Calculated properties

## Cu2MnTe2 (F-43m)
r²SCAN results
unit cell volume: 1743 Å³
number of formula units Z: 16
volume per atom: 21.79 Å³

## ZrIr2Pt (No. 65)
SevenNet-0 (machine-learned potential) results
unit cell volume (Z = 2): 128.6 Å³
volume per atom: 16.08 Å³

## Zn4O(AsO4)2 (No. 14)
r2SCANh results
cell volume: 711.6 Å³
number of formula units Z: 4

## BaPb3 (No. 166)
MACE-MPA-0 (machine-learned potential) results
cell volume V (hexagonal axes): 1260 Å³
number of formula units Z: 9

## La2MgN (No. 63)
r²SCAN results
volume of the unit cell: 403.4 Å³
number of atoms in the cell: 16

## Hf2V2GeSi (No. 99)
r²SCAN results
unit cell volume (6 atoms): 96.69 Å³

## BAl2PAs2 (No. 156)
PBEsol results
volume of the unit cell: 114.1 Å³
number of formula units Z: 1

## Ag2SnS2Te (No. 36)
HSE06 results
volume of the conventional unit cell (Z = 4): 662.1 Å³

## CrB-type YSi (No. 63)
WC results
unit-cell volume: 169.1 Å³
number of formula units Z: 4

## Sc2SbS (No. 166)
SevenNet-l3i5 (machine-learned potential) results
unit cell volume (hexagonal axes): 258.1 Å³
number of formula units Z: 3

## Na2ZrSe3 (No. 12)
r²SCAN results
cell volume V (24 atoms): 575.0 Å³

## Ru3Cu (No. 187)
PBEsol results
cell volume V (Z = 1): 52.20 Å³
volume per atom: 13.05 Å³

## HfTa4MoSi4 (P4/m)
r²SCAN results
volume of the conventional unit cell: 157.1 Å³
number of formula units Z: 1
volume per atom: 15.71 Å³

## delafossite PdCoO2 (R-3m)
HSEsol+SOC results
cell volume (hexagonal axes, Z = 3): 118.4 Å³

## CdNiF6 (No. 148)
r2SCAN+U results
unit-cell volume (hexagonal axes): 294.0 Å³
number of atoms in the cell: 24

## Ge2BiSb3Se8 (No. 6)
PBEsol results
conventional cell volume: 368.3 Å³
number of formula units Z: 1
volume per atom: 26.31 Å³

## TiPd3Pt4 (No. 139)
r²SCAN results
unit-cell volume (Z = 2): 242.1 Å³
volume per atom: 15.13 Å³

## SnSiO4 (No. 30)
rigid-ion Morse (force field) results
unit cell volume: 126.3 Å³
number of formula units Z: 2

## PbTiS2 (No. 166)
r²SCAN results
volume of the conventional unit cell (hexagonal axes, 12 atoms): 268.6 Å³

## Ti2Mo2CN (Imm2)
PET-OMat-S (machine-learned potential) results
unit cell volume (Z = 2): 151.9 Å³
volume per atom: 12.66 Å³

## H2CdSiO4 (No. 6)
PBEsol results
unit cell volume: 65.67 Å³
number of formula units Z: 1
volume per atom: 8.209 Å³

## hcp Au
PBE results
volume of the unit cell: 35.83 Å³
number of atoms in the cell: 2

## VMoMnGe (No. 216)
SCAN results
remark: not the ground state; doubtful
cell volume (Z = 4): 217.5 Å³
volume per atom: 13.60 Å³

## Cr3Ir5 (No. 38)
r²SCAN results
cell volume V: 218.7 Å³
number of atoms in the cell: 16
volume per atom: 13.67 Å³

## NbMo5 (No. 65)
r²SCAN results
cell volume: 191.8 Å³
number of atoms in the cell: 12

## MgHfH4 (No. 160)
r²SCAN results
unit cell volume (hexagonal axes): 463.3 Å³
number of atoms in the cell: 54
volume per atom: 8.580 Å³

## CsCdUI6 (No. 149)
r2SCAN+U results
conventional cell volume: 473.8 Å³
number of formula units Z: 1
volume per atom: 52.64 Å³

## LaAuZn3 (No. 107)
r2SCAN+SOC results
unit cell volume (10 atoms): 200.0 Å³
volume per atom: 20.00 Å³

## BaAgAuTe2 (No. 67)
HSE06 results
cell volume (20 atoms): 612.0 Å³

## Ag2Pd3O9 (No. 71)
r²SCAN results
unit cell volume: 1286 Å³
number of atoms in the cell: 112
volume per atom: 11.48 Å³

## Bi3In5S12 (No. 2)
HSE06 results
unit cell volume (40 atoms): 936.4 Å³

## IrGa4Al (No. 140)
r²SCAN results
unit cell volume (24 atoms): 398.1 Å³
volume per atom: 16.59 Å³